First-principles data

According to PET-OMAD-S (machine-learned potential), Si2GeC (P-4m2) has a cell volume (4 atoms) of 59.88 Å³.

According to r2SCAN+U, Mg2WO6 (C2/c) has a volume of the conventional unit cell (Z = 4) of 412.9 Å³.

According to DFT (PBE), Y2Os3B5 (C2) has a unit-cell volume (20 atoms) of 276.0 Å³.

At the vdW-DF2 level, Ca3Te2Se (Immm) shows a unit-cell volume of 386.9 Å³, a number of formula units Z of 2 and a volume per atom of 32.24 Å³.

According to r2SCAN meta-GGA, TlBa2TaO6 (I4/m) has a unit cell volume of 299.0 Å³ and a number of atoms in the cell of 20.

According to HSE06 hybrid DFT, hexagonal lanthanum oxide has a cell volume V (5 atoms) of 81.55 Å³.

According to r2SCAN meta-GGA, EuB2 (P6/mmm) has a conventional cell volume (3 atoms) of 38.55 Å³.

At the DFT (PBEsol) level, Sc4O5 (I4/m) shows a unit-cell volume of 205.2 Å³ and a number of atoms in the cell of 18.